Compound  Symmetry  System  Functional  Remark  Calculated bandgap energy [eV]
BaCo(SeO₃)₂  Pnma  -  HSE06  -  4.44
intermetallic Ti₄FeZn  P4/mmm  -  r2SCAN+rVV10  -  0.00
sodium strontium scandium chloride (NaSrScCl₆)  P-31c  -  HSE06  -  5.43
zinc beryllium telluride (ZnBeTe₂)  P-4m2  -  r2SCAN+rVV10  -  2.02
cesium rubidium gallium oxide (CsRbGa₂O₄)  Pbca  -  HSE06  -  4.97
cesium gold sulfide (Cs₃AuS)  Pnma  -  r2SCAN+rVV10  -  1.76
Ga₃AlPAs₃  P3m1  +2% biaxial strain in the (0001) plane  HSE06  -  1.32
Ni3RuSi2  Pmc21  -  r2SCAN  -  0.00
potassium barium iodide (KBaI₃)  Cmcm  -  HSE06  -  4.47
intermetallic WFeIr₂  P4/mmm  -  mTASK  -  0.00
Ba2Cu3O5  Cmmm  -  r2SCAN  -  0.56
Ga0.933As0.067P  F-43m  random alloy  HSE06  -  0.86
thallium promethium erbium telluride (Tl₃Pm₂ErTe₆)  C2/m  -  HSE06  4f levels left out  0.93
intermetallic Zr₂RuPtBi₂  I-42d  -  HSE06  -  1.18
niobium palladium selenide (NbPd₂Se₃)  P2₁/m  -  HSE06  -  0.00
zinc aluminum selenide (Zn₂Al₂Se₅)  Cc  -  HSEsol  -  2.93
copper ruthenium oxide (CuRuO₅)  P2/m  -  r2SCAN+rVV10  -  0.00
epsilon-TiO  -  +4.5% biaxial strain in the (0001) plane  HSE06  -  0.00
intermetallic V₄Rh₄Co  I4/mmm  (001) face, 7.3 Å film  r2SCAN  -  0.00
thortveitite-type Mg₂As₂O₇  -  -  r2SCAN  -  4.21
lutetium fluoride (LuF₃)  P6₃/mmc  on the lattice of NpF3  PBEsol+SOC  -  5.96
Tl2CuBr4  P4/mmm  -  HSE06  -  1.71
intermetallic LaPt₃Ga₄  P4/mmm  -  HSE06  -  0.00
strontium ruthenium germanide (SrRuGe)  P4/nmm  -  r2SCAN+rVV10  -  0.00